Compound	Symmetry	Method	Result	measured
Li3Mn2SnAs	No. 74	r2SCAN	mass per unit volume 4.30 g/cm^3; formation energy ΔEcp relative to the most competing phases 59 meV atom⁻¹; cohesive energy 2.92 eV atom⁻¹	-
Cu2PNS2	Cmc21	r2SCAN	mass per unit volume 4.60 g/cm^3; formation energy ΔEcp relative to the most competing phases 153 meV atom⁻¹; cohesive energy 3.85 eV atom⁻¹	-
Sr2WO5	No. 33	r2SCAN	mass per unit volume 6.63 g/cm^3; formation energy ΔEcp relative to the most competing phases 4 meV atom⁻¹; cohesive energy 6.18 eV atom⁻¹	-
Fe3RhO6	R3	r2SCAN	mass per unit volume 5.98 g/cm^3; formation energy ΔEcp relative to the most competing phases 24 meV atom⁻¹; cohesive energy 5.11 eV atom⁻¹	-
hexagonal Laves phase VBe2	-	r2SCAN	mass per unit volume 3.94 g/cm^3; formation energy ΔEcp relative to the most competing phases -56 meV atom⁻¹; cohesive energy 4.34 eV atom⁻¹; density of states at the Fermi energy 0.53 per eV per atom	density = 3.8 g/cm³
natrite (soda ash)	-	r2SCAN	mass per unit volume 2.61 g/cm^3; formation energy ΔEcp relative to the most competing phases -250 meV atom⁻¹; cohesive energy 4.92 eV atom⁻¹	density = 2.533 g/cm³ (given as specific gravity), cohesive energy = 4.8531 eV per atom (enthalpy of atomisation at 298.15 K)
vanadium dihydride	No. 139	r2SCAN	mass per unit volume 4.44 g/cm^3; formation energy ΔEcp relative to the most competing phases -121 meV atom⁻¹; cohesive energy 3.40 eV atom⁻¹; density of states at the Fermi energy 0.41 per eV per atom	VH2 (Fm-3m): density = 4.55 g/cm³, cohesive energy = 3.42 eV per atom
EuIrSi2	No. 63	r2SCAN	mass per unit volume 8.82 g/cm^3; formation energy ΔEcp relative to the most competing phases 9 meV atom⁻¹; cohesive energy 5.53 eV atom⁻¹; density of states at the Fermi energy 0.73 per eV per atom	-